{"formula": "Br2Sn", "sg": "Pnma", "xc": "r2SCAN+rVV10", "cell volume [Å³]": 411.6, "number of atoms in the cell": 12}